First-principles data

Q: What does DFT (r2SCAN) give for tetragonal Pd4NiLa2Sb3 (#115)?
A: The DOS at EF with SOC is 0.57 per eV per atom.

Q: What does DFT (r2SCAN) give for monoclinic AlPt3Mn (#15)?
A: The DOS at EF with SOC is 0.34 per eV per atom and the cohesion energy calculated with SO coupling is 5.20 eV atom⁻¹.

Task: estimate the r2SCAN+rVV10 result for TaPd2Te3 (P21/m).
Answer: DOS at EF with SOC 0.38 per eV per atom

Q: What does r2SCAN+rVV10 give for orthorhombic YbCsGeTe3 (#63)?
A: The DOS at EF with SOC is 1.02 per eV per atom.

Task: estimate the DFT (r2SCAN) result for orthorhombic In4Au4Sr3 (#71).
Answer: DOS at EF with SOC 0.39 per eV per atom

Q: What does DFT (r2SCAN) give for trigonal Ga2In2Au4Ba3 (#164)?
A: The DOS at EF with SOC is 0.53 per eV per atom.

Q: What does DFT (r2SCAN) give for orthorhombic AlPtSr (#62)?
A: The DOS at EF with SOC is 0.49 per eV per atom.

Task: estimate the DFT (r2SCAN) result for tetragonal Pt6FeMn (#123).
Answer: DOS at EF with SOC 0.64 per eV per atom and cohesion energy calculated with SO coupling 5.23 eV atom⁻¹

Q: What does r2SCAN+rVV10 give for orthorhombic IrTaTe4 (#31)?
A: The DOS at EF with SOC is 0.13 per eV per atom.

Task: estimate the DFT (r2SCAN) result for tetragonal AuWTi2 (#123).
Answer: DOS at EF with SOC 0.73 per eV per atom

Q: What does DFT (r2SCAN) give for tetragonal Al2PdTa (#123)?
A: The DOS at EF with SOC is 0.39 per eV per atom.

Q: What does DFT (r2SCAN) give for cubic GaIrNiFe (#216)?
A: The DOS at EF with SOC is 0.83 per eV per atom.